Hf4Au2CN in #164
functional: DFT-r2SCAN
remark: metallic, and in good metals electrons carry most of the heat
K/μ: 2.43
longitudinal speed of sound: 4.35 km/s
S-wave velocity VS: 2.24 km/s
Debye sound velocity vD: 2.51 km/s
Debye temperature θD: 296 K
lower limit of lattice thermal conductivity: 0.77 W/(m·K)

Pt4Ag5 in #139
functional: DFT-r2SCAN
bulk modulus B0: 159 GPa

AlVO4 in R-3
functional: r2SCAN+rVV10
mass per unit volume: 3.36 g/cc
energy relative to competing phases: 111 meV/atom
energy of cohesion: 6.11 eV/atom

Rb3AgO2 in #72
functional: DFT-PBEsol
lowest zone-centre optic mode frequency (negative when imaginary): 12.94 cm⁻¹
average ε∞: 3.772
polarization-averaged long-wavelength refractive index: 1.942

BaYAuSeS2 in #63
functional: r2SCAN+rVV10
mean Bader atomic volume of barium: 26.2 Å3
mean Bader atomic volume of yttrium: 14.6 Å3
mean Bader atomic volume of gold: 22.4 Å3
mean Bader atomic volume of selenium: 28.3 Å3
mean Bader atomic volume of sulfur: 29.4 Å3

Zr2TiAgC in P4/mmm
functional: DFT-r2SCAN
Zr 4d electron count per atom (filled states): 3.0
centroid of the occupied Zr 4d PDOS (EF = 0): -2.06 eV
Ti 3d electron count per atom (filled states): 2.7
centroid of the occupied Ti 3d PDOS (EF = 0): -1.68 eV
Ag 4d electron count per atom (filled states): 9.7
centroid of the occupied Ag 4d PDOS (EF = 0): -4.81 eV

orthorhombic MoO3 (100) on an orthorhombic La2TiO5 (001) substrate
functional: r2SCAN+rVV10
work of separation W_sep: 0.417 J m-2
shortest interatomic distance across the interface: 2.46 Å
dipole potential step across the interface: 1.41 eV

Ba3In9Bi2 in #71
functional: DFT-r2SCAN
zz component of the Bi electric-field-gradient tensor in its principal axis system: -47.4 ×10²¹ V/m²
ηQ(Bi): 0.58
magnitude of the Bi quadrupole coupling constant: 484 MHz
highest nuclear quadrupole resonance frequency of bismuth: 78.3 MHz

Ir2ZnGe in P4/mmm
functional: SevenNet-0 (machine-learned potential)
c44: 38.99 GPa
Poisson's ratio from the Hill-averaged bulk and shear moduli: 0.442
vL (polycrystal): 3.754 km/s
aggregate shear-wave velocity VS: 1.206 km/s
θD from elastic constants: 167.4 K

Mg2GeO4 in Imma, at 600 K
functional: DFT-r2SCAN
lattice thermal conductivity κL in the a direction: 8.2 W/(m·K)
lattice thermal conductivity along the b axis: 10 W/(m·K)
lattice thermal conductivity along [001]: 9.1 W/(m·K)

KTl2RuBr8 in #10
functional: r2SCAN+rVV10
zz component of the Ru electric-field-gradient tensor in its principal axis system: 10.4 ×10²¹ V/m²
ηQ(Ru): 0.19
magnitude of the Ru quadrupole coupling constant: 116 MHz
highest nuclear quadrupole resonance frequency of ruthenium: 34.6 MHz

SrTeO4 in #60, O-site F (FO), site 8d at 0.21 0.33 0.13, in the growth that favours it most
functional: r2SCAN with HSE06 band edges
E_form (EF at midgap): 0.42 eV

PbGe2 in #44, on the lattice of SnGe2
functional: DFT-r2SCAN
nearest-neighbor distance averaged over all atoms: 2.506 Å
⟨dNN⟩ (Pb site, 4-fold coordination): 2.666 Å

YGaSi in #74
functional: DFT-r2SCAN
one-dimensional rms displacement of Y atoms at 0 K: 0.039 Å
one-dimensional rms displacement of Ga atoms at 0 K: 0.045 Å
one-dimensional rms displacement of Si atoms at 0 K: 0.051 Å

UFe4Al in #216
functional: DFT-r2SCAN
remark: doubtful
net magnetization: 1.19 μB/atom

Ba3InGaGe2 in #44
functional: DFT-r2SCAN
bulk modulus B0: 35 GPa